{"compound": "Cs₄U₃Mo₃O₂₀", "space_group": "P1", "method": "r²SCAN shifted to the HSE06 gap+SOC", "refractive index n (λ → ∞)": 1.86, "electronic contribution to the dielectric constant": 3.44, "index of refraction at 589 nm": 1.90, "long-wavelength Δn": 0.049, "Δn at 589 nm": 0.038, "V_d": 28}
{"compound": "ScZr₅Zn₄", "space_group": "P4/mmm", "method": "r²SCAN", "R at λ = 450 nm [%]": 55, "R at λ = 550 nm [%]": 57, "R at λ = 633 nm [%]": 56, "R at λ = 650 nm [%]": 55}
{"compound": "chalcopyrite lithium selenoindate", "space_group": "I4̄2d", "system": "at 300 kelvin", "method": "r²SCAN+rVV10", "median mean free path of heat-carrying phonons [nm]": 100, "median heat-carrier speed [km/s]": 1.7, "median phonon scattering time for heat-carrying modes [ps]": 57}
{"compound": "NASICON-type RbHf₂(PO₄)₃", "method": "r²SCAN", "ν of the strongest IR band [1/cm]": 1014, "integrated intensity of the strongest infrared absorption band [km/mol]": 8608, "summed IR intensity ΣI_IR [km/mol]": 19293, "ω_LO,max [1/cm]": 1223}